Simulation summary

HISS run on orthorhombic Ta₂SrO₆ (Pnma, orthorhombic), r²SCAN-relaxed geometry finished: calculated direct gap Eg^dir = 5.66 eV; vs lab value: band gap 4.4 eV (orthorhombic)
r2SCAN run on Zn6InGa2 (P4/mmm) finished: imaginary part of the interband dielectric function at 0.5 eV = 166, imaginary part of the interband dielectric function at 0.75 eV = 91, imaginary part of the interband dielectric function at 1 eV = 74, imaginary part of the interband dielectric function at 1.25 eV = 49, imaginary part of the interband dielectric function at 1.5 eV = 31, imaginary part of the interband dielectric function at 2 eV = 21
r2SCAN run on tetragonal NiPt₄Sr₂Ge₃ (P4̄m2, tetragonal) finished: unit cell dimension a = 4.361 Å, unit cell dimension c = 10.07 Å
r2SCAN run on tetragonal Sn₃Rh₄MnSr₂ (P4̄m2, tetragonal) finished: modulus of rigidity = 32.5 GPa, Young's modulus = 87.9 GPa, Poisson's ratio σ = 0.35, theoretical density = 7.70 g/cm^3, K = 98.7 GPa, universal anisotropic index = 0.19
PET-OMAD-S (machine-learned potential) run on MgAg2SiSe4 (I-42m) (remark: without LO-TO splitting) finished: ω_max(Γ) = 401 cm⁻¹
r2SCAN+rVV10 with HSE06 band edges run on monoclinic SnPt₂S₆ (C2/m, monoclinic), tin-site antimony (Sb_Sn) finished: zero-phonon line energy E_ZPL for capture of a hole by the defect with charge 0 = 1.38 eV, lattice relaxation energy for hole capture by the 0 charge state = 0.21 eV, mean phonon energy of the q → q + 1 hole-capture transition with q = 0 = 34 meV, lower-bound estimate of the Huang–Rhys parameter S for hole trapping in charge state 0 = 6.0, classical energy barrier for hole capture by multiphonon emission at charge 0 = 1.68 eV, emission peak energy for radiative hole capture in charge state 0 = 1.17 eV
PBEsol run on perovskite GaYO₃ finished: bulk modulus B = 193 GPa
r2SCAN run on TiV2Mo3B4 (Amm2) finished: average Ti Bader charge = 1.38 e, average V Bader charge = 0.85 e, average Mo Bader charge = 0.48 e, average B Bader charge = -1.13 e
HSE06 run on InGaZnO4 (P2/m), interstitial F next to interstitial H, an ordered alloy finished: (+1/0) defect level above the top of the valence band = 0.56 eV, (+1/0) defect level below the bottom of the conduction band = 2.43 eV
r2SCAN run on monoclinic Np₃InNa₄N₈ (C2/m, monoclinic) finished: N(EF) with SOC = 0.06 per eV per atom
r2SCAN+rVV10 run on monoclinic SnSbP (Cm, monoclinic) finished: optical reflectivity R at 450 nm = 61 %, optical reflectivity R at 550 nm = 62 %, optical reflectivity R at 633 nm = 62 %, optical reflectivity R at 650 nm = 62 %
PBEsol run on orthorhombic Zn₄Ni₄AuPd₇ (Immm, orthorhombic), short dopant–dopant distance (remark: doubtful: the cells may differ in a second way, such as a distortion that only some of them made, so their differences needn't come from the stated change) finished: defect–defect interaction energy (negative if attractive) = -0.320 eV
PET-OMAD-S (machine-learned potential) run on orthorhombic TiSe₂ (Pbcn, orthorhombic), -0.8% (001) biaxial strain finished: strain energy Es = 1.044 meV atom⁻¹, average in-plane stress (σxx + σyy)/2 (tensile > 0) = -1.033 GPa
r2SCAN+U shifted to the HSE06 gap run on Na4NiPd3O8 (C2/m) finished: calculated absorption onset energy minus bandgap = 0.54 eV, direct absorption onset at α = 10 μm⁻¹ = 2.63 eV, α_dir(589 nm) = 6.8 per μm, theoretical maximum power conversion efficiency of a 0.5 μm thick solar cell from direct absorption = 16.9 %
DD-RSH-CAM run on cuspidine (Ca₄Si₂O₇F₂), silicon-site aluminum (Al_Si), on the 4e position, fractional coordinates 0.23, 0.19, 0.63 finished: (0/−1) defect level above the top of the valence band = 2.98 eV, (0/−1) defect level below the bottom of the conduction band = 5.94 eV
r2SCAN run on triclinic Zr₃La₄O₁₂ (P1̄, triclinic) finished: energy offset between the first and second valence bands = 0.04 eV